DFT-r2SCAN run on SrTa2H6 (Cc) finished: conventional cell volume = 357.5 Å³, number of atoms in the cell = 36
mBEEF run on Ag5SbO4Se (P4/nmm) finished: conventional cell volume = 401.3 Å³, number of formula units Z = 2
DFT-r2SCAN run on BaFe2GeSe6 (P32) finished: conventional cell volume (30 atoms) = 793.8 Å³, volume per atom = 26.46 Å³
r²SCAN-L run on Mg2NbAu3 (P4/mmm) finished: conventional cell volume (6 atoms) = 105.7 Å³, volume per atom = 17.62 Å³
r²SCAN+rVV10 run on Fe2CoPt (Immm) finished: conventional cell volume = 100.5 Å³, number of atoms in the cell = 8, volume per atom = 12.56 Å³
DFT-r2SCAN run on Fe4Ni7Cu (P-1) finished: conventional cell volume (12 atoms) = 132.8 Å³
SevenNet-0 (machine-learned potential) run on Ba2TiNbO6 (P-3m1) finished: conventional cell volume = 159.8 Å³, number of formula units Z = 1
SevenNet-0 (machine-learned potential) run on V2RuPt (Cmmm) finished: conventional cell volume (16 atoms) = 224.8 Å³, volume per atom = 14.05 Å³
r²SCAN+rVV10 run on VPt2Sb3 (P21/m) finished: conventional cell volume = 1009 Å³, number of atoms in the cell = 48
DFT-r2SCAN run on Rh8Li3ZnGe4 (I4/mmm) finished: conventional cell volume (32 atoms) = 419.0 Å³
DFT-r2SCAN run on Zr5NbSn2 (P-4m2) finished: conventional cell volume = 173.8 Å³, number of atoms in the cell = 8, volume per atom = 21.73 Å³
DFT-r2SCAN run on Co2Hf2NbN5 (Cmc21) finished: conventional cell volume (40 atoms) = 446.8 Å³
rev-vdW-DF2 run on Ti2VSSe5 (P3m1) finished: conventional cell volume = 184.0 Å³, number of formula units Z = 1
DFT-r2SCAN run on CoPt5 (P4/mmm) finished: conventional cell volume = 88.02 Å³, number of formula units Z = 1
SevenNet-0 (machine-learned potential) run on MgTiO3 (I4/mcm) finished: conventional cell volume = 214.2 Å³, number of formula units Z = 4, volume per atom = 10.71 Å³
DFT-r2SCAN run on Sc2TiB4N (R-3m) finished: conventional cell volume (hexagonal axes, 48 atoms) = 469.0 Å³
DFT-r2SCAN run on Cu2Mg2O3 (I41/amd) finished: conventional cell volume (28 atoms) = 353.4 Å³, volume per atom = 12.62 Å³
DFT-PBEsol run on Sn4SeSTe2 (P2/m) finished: conventional cell volume = 222.9 Å³, number of formula units Z = 1
DFT-PBE run on K5Ag3 (P3m1) finished: conventional cell volume (Z = 1) = 418.7 Å³, volume per atom = 52.33 Å³
MACE-MPA-0 (machine-learned potential) run on HfZrNiP (Pm) finished: conventional cell volume = 130.9 Å³, number of atoms in the cell = 8
DFT-PBEsol run on RbMoTeO6 (P312) finished: conventional cell volume (9 atoms) = 152.1 Å³, volume per atom = 16.90 Å³
DFT-r2SCAN run on MoCo2B4 (Immm) finished: conventional cell volume = 113.7 Å³, number of atoms in the cell = 14
DFT-r2SCAN run on RuRh2 (Immm) finished: conventional cell volume = 81.77 Å³, number of formula units Z = 2
DFT-r2SCAN run on B6PoO12 (R-3) finished: conventional cell volume (hexagonal axes, Z = 3) = 725.0 Å³